## Na5SiP3 (P21/c, no. 14)
DFT-r2SCAN results
unit-cell volume: 750.2 Å³
number of formula units Z: 4
volume per atom: 20.84 Å³

## L21 Ru2TiSn
optB86b-vdW results
unit-cell volume (16 atoms): 244.6 Å³